Fr2Rb2CuO2 (C2/m) by r2SCAN+rVV10 → plasma frequency 1.49 eV, rms Fermi velocity 4.05 ×10⁵ m/s, resistivity times mean free path 92.6 ×10⁻¹⁶ Ω m², lowest plasma frequency 0.26 eV, highest plasma frequency 2.07 eV, resistivity times mean free path along best axis 50.9 ×10⁻¹⁶ Ω m²
La4YSe5 (I4/m) by r2SCAN+rVV10 → plasma frequency 4.75 eV, rms Fermi velocity 6.15 ×10⁵ m/s, resistivity times mean free path 14.6 ×10⁻¹⁶ Ω m², lowest plasma frequency 4.62 eV, highest plasma frequency 5.01 eV, resistivity times mean free path along best axis 13.3 ×10⁻¹⁶ Ω m²
La6NSe3S2 (C2/m) by r2SCAN+rVV10 → plasma frequency 2.87 eV, rms Fermi velocity 4.33 ×10⁵ m/s, resistivity times mean free path 27.3 ×10⁻¹⁶ Ω m², lowest plasma frequency 2.25 eV, highest plasma frequency 3.14 eV, resistivity times mean free path along best axis 23.7 ×10⁻¹⁶ Ω m²
Y2HfNiCu2Al3 (Amm2) by DFT (r2SCAN) → plasma frequency 3.48 eV, rms Fermi velocity 3.53 ×10⁵ m/s, resistivity times mean free path 15.0 ×10⁻¹⁶ Ω m², lowest plasma frequency 3.00 eV, highest plasma frequency 4.24 eV, resistivity times mean free path along best axis 9.70 ×10⁻¹⁶ Ω m²
Pd5Ag2Sn (I4/mmm) by DFT (r2SCAN) → plasma frequency 3.29 eV, rms Fermi velocity 6.42 ×10⁵ m/s, resistivity times mean free path 30.9 ×10⁻¹⁶ Ω m², lowest plasma frequency 3.26 eV, highest plasma frequency 3.35 eV, resistivity times mean free path along best axis 30.8 ×10⁻¹⁶ Ω m²
MnNiCuAl (F-43m) by DFT (r2SCAN) → plasma frequency 6.94 eV, rms Fermi velocity 7.30 ×10⁵ m/s, resistivity times mean free path 8.08 ×10⁻¹⁶ Ω m², spin polarisation of current 53 %
Y8GeAs4S3 (R-3m) by DFT (r2SCAN) → plasma frequency 3.68 eV, rms Fermi velocity 7.50 ×10⁵ m/s, resistivity times mean free path 27.4 ×10⁻¹⁶ Ω m², lowest plasma frequency 3.66 eV, highest plasma frequency 3.68 eV, resistivity times mean free path along best axis 27.3 ×10⁻¹⁶ Ω m²
La2Rh5Zn2Bi (P4/mbm) by DFT (r2SCAN) → plasma frequency 3.42 eV, rms Fermi velocity 4.76 ×10⁵ m/s, resistivity times mean free path 21.1 ×10⁻¹⁶ Ω m², lowest plasma frequency 2.75 eV, highest plasma frequency 4.46 eV, resistivity times mean free path along best axis 13.2 ×10⁻¹⁶ Ω m²
Sr2InBi5 (I4/mmm) by r2SCAN+rVV10 → plasma frequency 5.83 eV, rms Fermi velocity 8.80 ×10⁵ m/s, resistivity times mean free path 13.6 ×10⁻¹⁶ Ω m², lowest plasma frequency 5.49 eV, highest plasma frequency 5.99 eV, resistivity times mean free path along best axis 13.3 ×10⁻¹⁶ Ω m²
Sr2Mg6Al3 (P-62m) by DFT (r2SCAN) → plasma frequency 3.64 eV, rms Fermi velocity 4.94 ×10⁵ m/s, resistivity times mean free path 19.4 ×10⁻¹⁶ Ω m², lowest plasma frequency 2.82 eV, highest plasma frequency 4.89 eV, resistivity times mean free path along best axis 11.1 ×10⁻¹⁶ Ω m²
YNiZnGe2 (I-4m2) by DFT (r2SCAN) → plasma frequency 4.12 eV, rms Fermi velocity 7.05 ×10⁵ m/s, resistivity times mean free path 20.9 ×10⁻¹⁶ Ω m², lowest plasma frequency 3.54 eV, highest plasma frequency 4.39 eV, resistivity times mean free path along best axis 19.4 ×10⁻¹⁶ Ω m²
Ni2PdGe4 (R-3m) by DFT (r2SCAN) → plasma frequency 6.36 eV, rms Fermi velocity 8.87 ×10⁵ m/s, resistivity times mean free path 10.9 ×10⁻¹⁶ Ω m², lowest plasma frequency 4.26 eV, highest plasma frequency 7.18 eV, resistivity times mean free path along best axis 8.57 ×10⁻¹⁶ Ω m²
Ba2Pt3CuSb4 (P-4m2) by DFT (r2SCAN) → plasma frequency 3.83 eV, rms Fermi velocity 5.16 ×10⁵ m/s, resistivity times mean free path 19.8 ×10⁻¹⁶ Ω m², lowest plasma frequency 2.45 eV, highest plasma frequency 4.35 eV, resistivity times mean free path along best axis 15.4 ×10⁻¹⁶ Ω m²
Hf3Ni8Cu (R3m) by DFT (r2SCAN) → plasma frequency 2.52 eV, rms Fermi velocity 2.02 ×10⁵ m/s, resistivity times mean free path 17.3 ×10⁻¹⁶ Ω m², lowest plasma frequency 2.12 eV, highest plasma frequency 2.70 eV, resistivity times mean free path along best axis 15.1 ×10⁻¹⁶ Ω m²
LuAg6O8Cl (Fm-3m) by DFT (r2SCAN) → plasma frequency 2.13 eV, rms Fermi velocity 2.14 ×10⁵ m/s, resistivity times mean free path 24.2 ×10⁻¹⁶ Ω m²
Ba2Pd4Ga3Ge (P-4m2) by DFT (r2SCAN) → plasma frequency 4.18 eV, rms Fermi velocity 5.10 ×10⁵ m/s, resistivity times mean free path 15.5 ×10⁻¹⁶ Ω m², lowest plasma frequency 2.35 eV, highest plasma frequency 4.84 eV, resistivity times mean free path along best axis 11.6 ×10⁻¹⁶ Ω m²